First-principles data

orthorhombic Fe₂Cr₂O₅F₃ (space group Amm2, orthorhombic) by r2SCAN+U -> calculated density 4.67 g/cc, decomposition energy ΔEd (compound minus competing phases) 78 meV atom⁻¹, density of states at the Fermi level 0.13 per eV per atom
ScMoTc2 (space group Fm-3m) by DFT-r2SCAN -> calculated density 8.97 g/cc, decomposition energy ΔEd (compound minus competing phases) 54 meV atom⁻¹, energy of cohesion 5.73 eV per atom, density of states at the Fermi level 0.87 per eV per atom
monoclinic bismuth phosphate (space group Cm, monoclinic) by DFT-r2SCAN -> calculated density 6.28 g/cc, energy of cohesion 4.91 eV per atom; vs lab value: BiPO4 (P21/m): density 6.323 g/cm³
rock-salt thorium monocarbide (space group Fm-3m, cubic) by r2SCAN+rVV10 -> calculated density 10.60 g/cc, energy of cohesion 7.46 eV per atom, density of states at the Fermi level 0.411 per eV per atom; vs lab value: density 10.64 g/cm³ (X-ray density), cohesive energy 1435 kJ/mol (heats of formation)
tetragonal CaZn₂Al₂ (space group I4/mmm, tetragonal) by DFT-r2SCAN -> calculated density 3.93 g/cc, energy of cohesion 2.78 eV per atom, density of states at the Fermi level 0.34 per eV per atom
trigonal YCuCdP₂ (space group P3m1, trigonal) by DFT-r2SCAN -> calculated density 5.46 g/cc, decomposition energy ΔEd (compound minus competing phases) 14 meV atom⁻¹, energy of cohesion 3.99 eV per atom, density of states at the Fermi level 0.02 per eV per atom
tetragonal AgCu₂TaS₄ (space group P-42m, tetragonal) by DFT-r2SCAN -> calculated density 4.93 g/cc, decomposition energy ΔEd (compound minus competing phases) -10 meV atom⁻¹, energy of cohesion 4.49 eV per atom
tetragonal Ta₃Ni₄Ru₂Ga₃ (space group I4/mmm, tetragonal) by DFT-r2SCAN -> calculated density 12.12 g/cc, energy of cohesion 5.73 eV per atom, density of states at the Fermi level 0.63 per eV per atom
trigonal In₃SbSeS₂ (space group P3m1, trigonal) by r2SCAN+rVV10 -> calculated density 5.05 g/cc, decomposition energy ΔEd (compound minus competing phases) 31 meV atom⁻¹, energy of cohesion 3.36 eV per atom
wurtz-stannite Ag₂MnSnS₄ by DFT-r2SCAN -> calculated density 4.55 g/cc, decomposition energy ΔEd (compound minus competing phases) 5 meV atom⁻¹, energy of cohesion 3.53 eV per atom; vs lab value: density 4.574 g/cm³ (agmantinite, orthorhombic, calculated from X-ray cell)
monoclinic sodium digermanate (space group P2₁/c, monoclinic) by DFT-r2SCAN -> calculated density 3.55 g/cc, decomposition energy ΔEd (compound minus competing phases) 17 meV atom⁻¹, energy of cohesion 4.58 eV per atom
monoclinic ordered Ta₀.₅Nb₀.₅ClF₃ (space group C2, monoclinic) by r2SCAN+rVV10 -> calculated density 4.56 g/cc, decomposition energy ΔEd (compound minus competing phases) 78 meV atom⁻¹, energy of cohesion 5.18 eV per atom